r2SCAN meta-GGA run on La-Y-Mg-Co compound LaY2MgCo (P4/mmm) finished: electrons per atom (filled shells, Co 3d) = 8.0, band centre from the Fermi level (filled shells, Co 3d) = -1.98 eV